Computed values

When RuNi8 (I4/mmm) is calculated with r2SCAN, the net magnetization is 0.9 Bohr magnetons per atom.